According to rSCAN, Mo$_4$Ta$_3$ in R3m has a D(E) averaged from about 0.2 eV below to about 0.2 eV above E$_F$ of 0.504 states/eV per atom.
According to TM, AgSr in Pm$\bar{3}$m has a D(E) averaged from about 0.2 eV below to about 0.2 eV above E$_F$ of 0.809 states/eV per atom and an average Fermi velocity of 5.998 10⁵ m/s.
At the HSE06 hybrid DFT level, Zr6SiP2 in P-62m shows a D(E) averaged from about 0.2 eV below to about 0.2 eV above E$_F$ of 0.232 states/eV per atom.
At the vdW-DF level, MoS2 in R-3m (on the lattice of HfS2) shows a D(E) averaged from about 0.2 eV below to about 0.2 eV above E$_F$ of 0.992 states/eV per atom, an average Fermi velocity of 1.703 10⁵ m/s, a spin polarisation near the Fermi level of -9.29 % and a maximum atom-resolved spin moment of 0.139 μB.
At the r²SCAN-L level, Co2HfSi2 in I4/mmm shows a D(E) averaged from about 0.2 eV below to about 0.2 eV above E$_F$ of 0.483 states/eV per atom.
At the HSE06 hybrid DFT level, W2IrNi in Pmm2 (+1.5% uniaxial strain along [100]) shows a D(E) averaged from about 0.2 eV below to about 0.2 eV above E$_F$ of 0.473 states/eV per atom, an average Fermi velocity of 5.468 10⁵ m/s, an E(ε) − E(0) of 4.483 meV/atom and a uniaxial normal stress (compression negative) of 6.840 GPa.
At the TM level, D022 VAl3 in I4/mmm (+0.8% uniaxial strain along [100]) shows a D(E) averaged from about 0.2 eV below to about 0.2 eV above E$_F$ of 0.235 states/eV per atom, an average Fermi velocity of 1.997 10⁵ m/s, an E(ε) − E(0) of 0.559 meV/atom and a uniaxial normal stress (compression negative) of 1.532 GPa.
At the HSE06+D3(BJ) level, VMoNbS6 in Cm (-1% biaxial strain in the (001) plane) shows a D(E) averaged from about 0.2 eV below to about 0.2 eV above E$_F$ of 0.042 states/eV per atom, an E(ε) − E(0) of 3.185 meV/atom and an avg. in-plane stress (+ = tension) of -3.097 GPa.
According to DFT (PBEsol), Ce2N2Cl5 in Cmmm (at 4 GPa) (remark: doubtful) has a D(E) averaged from about 0.2 eV below to about 0.2 eV above E$_F$ of 0.804 states/eV per atom.
At the HSE06 hybrid DFT level, HfN$_5$VZr$_3$ (110) in I4mm (d$_{slab}$ = 9.0 Å) (remark: not the ground state) shows a D(E) averaged from about 0.2 eV below to about 0.2 eV above E$_F$ of 0.146 states/eV per atom, a spin polarisation near the Fermi level of -32.80 % and a maximum atom-resolved spin moment of 2.154 μB.
According to HSE06 hybrid DFT, ordered ScTe$_{0.5}$S$_{0.5}$ in R$\bar{3}$m (using the Y$_2$TeS cell parameters) has a D(E) averaged from about 0.2 eV below to about 0.2 eV above E$_F$ of 0.329 states/eV per atom and an average Fermi velocity of 2.645 10⁵ m/s.
At the HSE06 hybrid DFT level, O$_3$V in P6$_3$22 shows a D(E) averaged from about 0.2 eV below to about 0.2 eV above E$_F$ of 0.159 states/eV per atom, a spin polarisation near the Fermi level of -100 % and a maximum atom-resolved spin moment of 0.448 μB.
At the DFT (PBEsol) level, L12-ordered CoPt$_3$ (+0.5% [001] uniaxial strain) shows a D(E) averaged from about 0.2 eV below to about 0.2 eV above E$_F$ of 1.374 states/eV per atom, an average Fermi velocity of 3.352 10⁵ m/s, a spin polarisation near the Fermi level of -39.94 %, a maximum atom-resolved spin moment of 1.906 μB, a MAE per atom (> 0 for easy axis) of 0.030 meV/atom and a uniaxial magnetocrystalline anisotropy constant K$_u$ (positive for easy axis) of 0.343 MJ/m³. Experiment gives CoPt3 (phase not stated) a magnetic anisotropy constant of 0.38 MJ/m³ (uniaxial perpendicular Ku, polycrystalline MBE film grown on silica at 300 C). Experiment gives unstrained CoPt3 (Cu3Au type, Pm-3m) an ordered moment of 1.64 μB (for Co, atomically ordered).
According to HSE06 hybrid DFT, AuInSn$_2$ in I$\bar{4}$m2 has a D(E) averaged from about 0.2 eV below to about 0.2 eV above E$_F$ of 0.346 states/eV per atom and an average Fermi velocity of 12.07 10⁵ m/s.
At the HSE06 hybrid DFT level, AsHgN in P3m1 (remark: doubtful: it relaxed to a cell whose proportions differ from the given one's by over 8%) shows a D(E) averaged from about 0.2 eV below to about 0.2 eV above E$_F$ of 0.228 states/eV per atom and an average Fermi velocity of 4.985 10⁵ m/s.
At the DFT (PBEsol) level, FeNi5As in P4/mmm (at 7.5 GPa) shows a D(E) averaged from about 0.2 eV below to about 0.2 eV above E$_F$ of 0.515 states/eV per atom, a spin polarisation near the Fermi level of -21.09 %, a maximum atom-resolved spin moment of 2.950 μB, a MAE per atom (> 0 for easy axis) of -0.012 meV/atom, a uniaxial magnetocrystalline anisotropy constant K$_u$ (positive for easy axis) of -0.167 MJ/m³ and a m$_L$ (most magnetic element) of 0.053 μB.
According to r2SCAN meta-GGA, Sc3As2S in Immm (-3% biaxial strain in the (100) plane, other dimensions held) (remark: doubtful: the average over energy may be far from the value at the Fermi level itself, and can even change the other way) has a D(E) averaged from about 0.2 eV below to about 0.2 eV above E$_F$ of 0.275 states/eV per atom.
According to TPSS, Ga$_2$PtRh$_3$ in P2/m (+1% (001) biaxial strain) has a D(E) averaged from about 0.2 eV below to about 0.2 eV above E$_F$ of 0.707 states/eV per atom.
At the DFT (PBEsol) level, MgPt$_2$W in P4/mmm shows a D(E) averaged from about 0.2 eV below to about 0.2 eV above E$_F$ of 0.505 states/eV per atom, a G$_{Hill}$ of 108.4 GPa, an aggregate Young's modulus Y (VRH) of 274.2 GPa, an elastic stiffness c11 of 422.2 GPa, an elastic stiffness c12 of 47.92 GPa and an elastic stiffness c13 of 134.0 GPa.
At the r²SCAN+SOC level, AgAuIn (110) in I4mm (d$_{slab}$ = 10.1 Å) shows a D(E) averaged from about 0.2 eV below to about 0.2 eV above E$_F$ of 0.295 states/eV per atom.
At the DFT (PBEsol) level, ordered Hf$_2$TiSi$_{0.5}$Ge$_{1.5}$ in Amm2 (-2.4% [100] uniaxial strain) shows a D(E) averaged from about 0.2 eV below to about 0.2 eV above E$_F$ of 0.830 states/eV per atom, an E(ε) − E(0) of 4.722 meV/atom and a uniaxial normal stress (compression negative) of -3.717 GPa.
At the WC level, NiAl3 in Pmmm (+1.6% biaxial strain in the (001) plane, other dimensions held) shows a D(E) averaged from about 0.2 eV below to about 0.2 eV above E$_F$ of 0.415 states/eV per atom and an average Fermi velocity of 7.481 10⁵ m/s.
According to DFT (PBEsol), Cl$_4$Np (110) in I4$_1$/amd (d$_{slab}$ = 17.4 Å) (remark: doubtful) has a D(E) averaged from about 0.2 eV below to about 0.2 eV above E$_F$ of 1.294 states/eV per atom and a spin polarisation near the Fermi level of 100 %.
According to HSE06 hybrid DFT, Ni2PdIn in P4/mmm (on the lattice of Ni2AuIn) has a D(E) averaged from about 0.2 eV below to about 0.2 eV above E$_F$ of 0.346 states/eV per atom, a spin polarisation near the Fermi level of -24.98 % and a maximum atom-resolved spin moment of 0.885 μB.